Calculated properties

formula & symmetry & system & theory & result \\
\hline
tetragonal Zn4PtCa2Ge3 & #115 & - & r²SCAN & heat of formation -0.5 eV per atom \\
BaTm2O4 & Pnma & - & r²SCAN & F_vib(50 K) 50 meV atom⁻¹; F_vib(100 K) 48 meV atom⁻¹; F_vib(200 K) 35 meV atom⁻¹; F_vib(298 K) 14 meV atom⁻¹; F_vib(600 K) -91 meV atom⁻¹; F_vib(1000 K) -288 meV atom⁻¹ \\
rhombohedral Sr2STe & #166 & - & PET-OMAD-S (machine-learned potential) & VRH shear modulus G 27.01 GPa; modulus of elasticity (Hill average) 67.40 GPa; elastic stiffness constant C11 76.74 GPa; elastic stiffness constant C12 24.44 GPa; elastic stiffness constant C13 31.38 GPa; elastic stiffness constant C33 72.86 GPa \\
tetragonal RuFeLaBaO6 & #113 & - & r²SCAN & net magnetization 0.7 Bohr magnetons per atom \\
tetragonal Ag2SiP2 & #122 & temperature: 300 & HSE06 & highest principal lattice thermal conductivity at room temperature from the Peierls–Boltzmann equation with the HSE06 hybrid functional 1.21 W/(m·K); directionally averaged lattice thermal conductivity κL of the isotopically pure crystal at room temperature from the HSE06 phonon BTE 1.18 W/(m·K); 4ph share of the total scattering rate of heat-carrying phonons at room temperature (HSE06 phonon BTE) 31.1 %; cutoff MFP giving half of the total lattice thermal conductivity at room temperature by the BTE with the HSE06 hybrid functional 13.5 nm; lattice thermal conductivity κa at room temperature (Boltzmann transport, HSE06 hybrid functional) 1.21 W/(m·K); HSE06 phonon thermal conductivity in the b direction at room temperature from Boltzmann transport theory 1.21 W/(m·K) \\
TlAgO2 & R-3m & - & HSE06 & calculated minimum direct band gap 0.78 eV \\
ZnAl2S4(110)/tetragonal BaTiO3(110) heterojunction & - & - & r2SCAN+rVV10 with HSE06 band edges & VBM of the film relative to the substrate 0.716 eV; CBM of the film relative to the substrate 0.844 eV \\
monoclinic Th2RbCs3Te6 & #12 & - & r2SCAN+rVV10 & Th 5f-band center vs. VBM (occupied states) -0.95 eV; Te 5s PDOS per atom integrated over occupied states 1.7; Te 5s-band center vs. VBM (occupied states) -9.91 eV; Te 5p PDOS per atom integrated over occupied states 4.8; Te 5p-band center vs. VBM (occupied states) -1.37 eV \\